{"compound": "RuCu3Al4", "space_group": "P4/mmm", "method": "DFT-r2SCAN", "enthalpy of formation [eV atom⁻¹]": -0.38}
{"compound": "Cu2SnS2Cl2", "space_group": "R-3m", "method": "DFT-r2SCAN", "K0 [GPa]": 30}
{"compound": "Ca10Bi4O3", "space_group": "I4/mmm", "method": "Eliashberg theory (on r2SCAN's linear response, with PBEsol's spin-orbit correction)", "Sommerfeld coefficient γ (r2SCAN, SOC-corrected where applicable) [mJ/(mol K²)]": 22.31, "Tc (anisotropic Eliashberg, r2SCAN, any SOC correction included) [K]": 0.1, "EPC constant λ (r2SCAN, SOC-corrected where applicable)": 0.30, "isotropic Eliashberg Tc (r2SCAN, SOC-corrected where applicable) [K]": 0.0, "λ × mean-squared phonon energy [meV²]": 114, "r2SCAN logarithmically averaged phonon energy ħω_log, with the spin-orbit coupling correction if any [meV]": 13.9}
{"compound": "TlNdP2S7", "space_group": "P21/c", "method": "r2SCAN+rVV10", "elastic constant C46 [GPa]": 2.1}
{"compound": "ZrAu2Al2", "space_group": "F-43m", "method": "DFT-r2SCAN", "enthalpy of formation [eV atom⁻¹]": -0.46}
{"compound": "CsK2OsO4", "space_group": "I-4m2", "method": "r2SCAN shifted to the HSE06 gap", "computed optical absorption onset relative to Eg [eV]": 0.94, "direct absorption onset at α = 10 μm⁻¹ [eV]": 4.51, "optical absorption coefficient for vertical transitions at a wavelength of 589 nm [per μm]": 0.21, "ideal solar cell efficiency η (thickness L = 0.5 μm, direct absorption) [%]": 4.4}
{"compound": "amorphous Si43La24Nb19Al14 oxide", "method": "r2SCAN+rVV10", "remark": "a learned potential made the glass", "ε∞": 3.25, "total static dielectric constant": 12.9}
{"compound": "L12 Pt3Ag", "space_group": "Pm-3m", "method": "DFT-r2SCAN", "square root of the per-axis mean-square displacement (MSD) of Pt at 0 K [angstrom]": 0.031, "square root of the per-axis mean-square displacement (MSD) of Ag at 0 K [angstrom]": 0.034}
{"compound": "Ba2CuAuSb2", "space_group": "P-6m2", "method": "r2SCAN+rVV10", "average Bader volume of Ba [Å3]": 27.7, "average Bader volume of Cu [Å3]": 21.4, "average Bader volume of Au [Å3]": 29.5, "average Bader volume of Sb [Å3]": 36.3}
{"compound": "cesium manganese(II) hexacyanoferrate(II)", "space_group": "Fm-3m", "method": "DFT-r2SCAN", "electric field gradient Vzz at Cs [×10²¹ V/m²]": 0.00, "electric field gradient Vzz at Mn [×10²¹ V/m²]": 0.00, "electric field gradient Vzz at Fe [×10²¹ V/m²]": 0.00, "electric field gradient Vzz at C [×10²¹ V/m²]": -6.21, "EFG asymmetry (C)": 0.00, "electric field gradient Vzz at N [×10²¹ V/m²]": -5.77}
{"compound": "Ba6Ag5Sn", "space_group": "Immm", "method": "DFT-r2SCAN", "remark": "metallic, and in good metals electrons carry most of the heat", "Pugh ratio (K/G)": 1.99, "vl [km/s]": 2.67, "transverse wave speed cT [km/s]": 1.47, "average speed of sound [km/s]": 1.63, "TD [K]": 149, "κL,min [W/(m K)]": 0.29}
{"compound": "LaAg2CuF8", "space_group": "P-1", "method": "DFT-r2SCAN", "elastic constant C44 [GPa]": 27.4, "elastic constant C55 [GPa]": 22.3, "elastic constant C66 [GPa]": 17.8, "elastic constant C14 [GPa]": 5.2, "elastic constant C15 [GPa]": -4.6, "elastic constant C16 [GPa]": -1.0}
{"compound": "Sr2Rh2Sb", "space_group": "C2/c", "method": "DFT-r2SCAN", "imaginary part of the interband dielectric function at 3 eV": 8.7, "imaginary part of the interband dielectric function at 5 eV": 5.1}
{"compound": "K6Hg3F14", "space_group": "P3", "method": "DFT-r2SCAN", "enthalpy of formation [eV atom⁻¹]": -2.19}
{"compound": "BaCaTi2O6", "space_group": "P4/mmm", "system": "(101) face", "method": "DFT-r2SCAN", "surface energy per unit area [J m⁻²]": 1.16}
{"compound": "amorphous As12Ge8S80", "method": "r2SCAN+rVV10", "remark": "a learned potential made the glass; its conductivities tend to be high", "minimum thermal conductivity at 300 K (Cahill-Pohl model) [W/(m K)]": 0.31, "Cahill–Pohl κ_min in the high-temperature limit [W/(m K)]": 0.31, "longitudinal sound velocity [km/s]": 2.47, "transverse acoustic velocity [km/s]": 1.29}
{"compound": "KLaO2 (10-14) [R-3m] covered by AlGaN2 (100) [Pmc21] [wurtzite (11-20)]", "method": "r2SCAN+rVV10 with HSE06 band edges", "valence band lineup (AlGaN2 measured from KLaO2) [eV]": 2.31, "conduction band lineup (AlGaN2 measured from KLaO2) [eV]": 1.57}
{"compound": "TiAl contact to GaP (110)", "method": "r2SCAN with HSE06 band edges", "remark": "this method failed a lab check: a barrier's change between two contacts on one III–V crystal; this method failed a lab check: a barrier's change between two nitrides or other such compounds on Si or Ge", "ΦBn [eV]": 0.88, "ΦBp [eV]": 1.35}
{"compound": "SrVO2(PO4)", "space_group": "P21/c", "method": "DFT-r2SCAN", "electron polaron coupling constant α": 11.0, "hole Fröhlich coupling constant": 7.42, "average longitudinal optical (LO) phonon energy [meV]": 53}
{"compound": "PbMnO3", "space_group": "Pm-3m", "method": "r2SCAN+U", "volume-normalized absorption cross section of a small nanosphere in water (400–700 nm) [μm²/μm³]": 8.9, "volume-normalized absorption cross section of a small nanosphere in water (700–1350 nm) [μm²/μm³]": 21}
{"compound": "scandium(II) oxide", "space_group": "Pmmn", "method": "DFT-r2SCAN", "electron-phonon interaction constant λel-ph": 0.21, "relative contribution of the three lowest phonon branches to λ [%]": 10, "SC transition temperature (Tc) [K]": 0.00, "superconducting Tc from anisotropic theory [K]": 0.00, "renormalized Sommerfeld coefficient γ0(1 + λep) [mJ/(K² mol of formula units)]": 1.2, "spin-summed Fermi-level DOS [per eV per atom]": 0.21}
{"compound": "CoNiCuGe2", "space_group": "Pmma", "method": "DFT-r2SCAN", "shear modulus of elasticity [GPa]": 81.3, "Young's modulus E [GPa]": 208, "Poisson's ratio": 0.28, "D_calc [g/cc]": 8.52, "bulk modulus of elasticity [GPa]": 155, "universal anisotropy factor AU": 0.19}
{"compound": "C15H17N3O3", "space_group": "P-1", "method": "r2SCAN+rVV10 shifted to the HSE06 gap", "zero-frequency electronic refractive index": 1.73, "high-frequency dielectric constant": 2.98, "n at 589 nm": 1.76, "static electronic birefringence": 0.217, "birefringence value (Δn) at λ = 589 nm": 0.244, "constringence": 26}
{"compound": "FeRh5", "space_group": "Cmmm", "method": "DFT-r2SCAN", "Fe 3d PDOS at EF (states/eV/Fe atom)": 0.52, "Rh 4d PDOS at EF (states/eV/Rh atom)": 1.04}